DFT results

Compound & Symmetry & Theory & Result \\
\hline
AlN & P6$_3$/mmc & PET-MAD-S 1.6 (machine-learned potential) & conventional cell volume (Z = 2) 33.51 Å³ \\
Co$_3$Pd$_9$Te$_8$ & C2 & r²SCAN & unit cell volume 839.2 Å³; number of formula units Z 2 \\
Al$_2$Ta & Pnma & PET-OMat-S (machine-learned potential) & unit cell volume 195.9 Å³; number of atoms in the cell 12 \\
Au$_3$Cu & I4/mmm & EAM (force field) & cell volume 251.5 Å³; number of formula units Z 4 \\
Bi4Te2S & R-3m & rev-vdW-DF2 & unit cell volume (hexagonal axes) 686.7 Å³; number of atoms in the cell 21; volume per atom 32.70 Å³ \\
Al$_3$Sc$_2$V & R$\bar{3}$m & r²SCAN & conventional cell volume (hexagonal axes) 327.2 Å³; number of formula units Z 3 \\
La$_2$O$_6$RuSc & P4/mmm & SevenNet-l3i5 (machine-learned potential) & volume of the conventional unit cell (10 atoms) 131.1 Å³; volume per atom 13.11 Å³ \\
BCa$_2$Pd$_6$Sb & R$\bar{3}$m & r²SCAN & volume of the unit cell (hexagonal axes) 561.3 Å³; number of atoms in the cell 30; volume per atom 18.71 Å³ \\
La2AgZn3Sn4 & P-4m2 & r²SCAN & unit cell volume (Z = 1) 238.2 Å³ \\
AgNi$_4$W & F$\bar{4}$3m & r²SCAN & unit cell volume 289.9 Å³; number of atoms in the cell 24 \\
InGa3As4 & I-42m & r²SCAN+rVV10 & cell volume V (16 atoms) 380.8 Å³; volume per atom 23.80 Å³ \\
HfO$_3$Sr & Cmcm & HSE & unit-cell volume 418.2 Å³; number of atoms in the cell 20 \\